Computed values

Q: What does r²SCAN+rVV10 give for Cd2SeS (P3m1)?
A: The density is 5.23 g cm⁻³, the energy above the lowest-energy combination of other phases is 7 meV atom⁻¹ and the crystal binding energy relative to isolated atoms is 2.86 eV/atom.

Task: estimate the DFT-r2SCAN result for MnP-type vanadium arsenide (spin polarisation off).
Answer: density 6.90 g cm⁻³, crystal binding energy relative to isolated atoms 4.34 eV/atom and Fermi-level density of states 0.407 per eV per atom
When VAs (Pnma) is measured, the density is 6.28 g/cm³.

Task: estimate the DFT-r2SCAN result for Ni3In4 (C2/m).
Answer: density 8.43 g cm⁻³, energy above the lowest-energy combination of other phases 89 meV atom⁻¹, crystal binding energy relative to isolated atoms 3.50 eV/atom and Fermi-level density of states 0.48 per eV per atom

Task: estimate the DFT-r2SCAN result for Na2Ba (P6/mmm).
Answer: density 2.07 g cm⁻³ and crystal binding energy relative to isolated atoms 1.38 eV/atom

Q: What does DFT-r2SCAN give for a-Fe0.7Ta0.18P0.12 (remark: a learned potential made the glass)?
A: The density is 9.720 g cm⁻³, the average coordination number is 12.495, the bond length (mean) is 2.643 Å and the energy of formation ΔE_f is -0.048 eV/atom.

Q: What does DFT-r2SCAN give for Ag2(NO3)Br (Pnma)?
A: The density is 5.34 g cm⁻³.
When it is measured, the density is 5.2 g/cm³ (single crystal).

Task: estimate the r²SCAN+rVV10 result for TiOS (P21/m) (remark: elastically unstable).
Answer: density 3.23 g cm⁻³

Task: estimate the r²SCAN+rVV10 result for strontium iodide (R-3m).
Answer: density 4.135 g cm⁻³, mean nearest-neighbour (NN) spacing 3.289 Å, lattice parameter along the a axis 4.772 Å, c 20.86 Å and mean distance between the strontium site and the 6 closest atoms 3.289 Å
In experiments on SrI2 (Pbca), the density is 4.42 g/cm³.

Q: What does DFT-r2SCAN give for K6CaCl8 (Fm-3m)?
A: The density is 1.89 g cm⁻³, the energy above the lowest-energy combination of other phases is 2 meV atom⁻¹ and the crystal binding energy relative to isolated atoms is 3.51 eV/atom.

Task: estimate the DFT-r2SCAN result for AlGa4Sb3As2 (R3m).
Answer: density 5.130 g cm⁻³, mean nearest-neighbour (NN) spacing 2.539 Å, lattice parameter along the a axis 4.222 Å, c 51.64 Å and mean distance between the gallium site and the 4 closest atoms 2.587 Å

Task: estimate the DFT-r2SCAN result for amorphous Co50Fe21Ti17Nb12 (remark: a learned potential made the glass; some cells are partly ordered).
Answer: density 7.85 g cm⁻³

Q: What does DFT-r2SCAN give for RuPd7Pt (Imm2)?
A: The density is 12.77 g cm⁻³.

Q: What does DFT-r2SCAN give for a-Co0.7Al0.19Hf0.06B0.05 (remark: a learned potential made the glass)?
A: The density is 8.129 g cm⁻³, the average coordination number is 12.42, the bond length (mean) is 2.553 Å and the energy of formation ΔE_f is -0.095 eV/atom.

Task: estimate the r²SCAN+rVV10 result for non-crystalline lanthanum silicon aluminum yttrium oxynitride (La0.57Si0.31Al0.06Y0.06O1.026N0.419) (remark: a learned potential made the glass).
Answer: density 5.284 g cm⁻³, E-modulus 88.504 GPa, mean coordination of the cations 5.663, bond length (mean) 2.295 Å and energy of formation ΔE_f -2.910 eV/atom

Task: estimate the DFT-r2SCAN result for Sm2Zr2O5SeS (C2/m).
Answer: density 5.81 g cm⁻³ and energy above the lowest-energy combination of other phases 10 meV atom⁻¹

Q: What does DFT-r2SCAN give for CoPd2 (P4/nmm)?
A: The density is 11.00 g cm⁻³, the energy above the lowest-energy combination of other phases is 24 meV atom⁻¹, the crystal binding energy relative to isolated atoms is 4.31 eV/atom and the Fermi-level density of states is 0.97 per eV per atom.

Task: estimate the DFT-PBEsol result for V3Zn3C (Fd-3m).
Answer: density 7.15 g cm⁻³, energy above the lowest-energy combination of other phases -12 meV atom⁻¹ and Fermi-level density of states 0.39 per eV per atom

Q: What does DFT-r2SCAN give for BaPdRuO6 (P312)?
A: The density is 5.45 g cm⁻³.

Q: What does DFT-r2SCAN give for Co2Ru5 (P-3m1)?
A: The density is 11.50 g cm⁻³, the energy above the lowest-energy combination of other phases is 61 meV atom⁻¹, the crystal binding energy relative to isolated atoms is 5.79 eV/atom and the Fermi-level density of states is 0.90 per eV per atom.

Task: estimate the r²SCAN+rVV10 result for non-crystalline Al0.8Ge0.2Ox (remark: a learned potential made the glass).
Answer: density 3.572 g cm⁻³, E-modulus 143 GPa, mean coordination of the cations 4.65, bond length (mean) 1.810 Å and energy of formation ΔE_f -2.87 eV/atom

Task: estimate the DFT-r2SCAN result for LaNiGe3 (Cmmm).
Answer: density 7.12 g cm⁻³, energy above the lowest-energy combination of other phases 18 meV atom⁻¹, crystal binding energy relative to isolated atoms 4.67 eV/atom and Fermi-level density of states 0.29 per eV per atom

Q: What does r²SCAN+rVV10 give for GaNbWS5 (P1)?
A: The density is 5.40 g cm⁻³, the energy above the lowest-energy combination of other phases is 38 meV atom⁻¹ and the crystal binding energy relative to isolated atoms is 5.18 eV/atom.

Task: estimate the r²SCAN+D3(BJ) result for Hg3Bi2I2 (P-1).
Answer: density 7.945 g cm⁻³, mean nearest-neighbour (NN) spacing 2.848 Å, lattice parameter along the a axis 4.466 Å, lattice constant b 7.098 Å, c 9.123 Å and mean distance between the bismuth site and the 5 closest atoms 3.090 Å

Q: What does r²SCAN+rVV10 give for non-crystalline Te0.69As0.16Ge0.15 (remark: a learned potential made the glass)?
A: The density is 5.388 g cm⁻³, the E-modulus is 19.515 GPa, the average coordination number is 2.530, the bond length (mean) is 2.677 Å and the energy of formation ΔE_f is 0.087 eV/atom.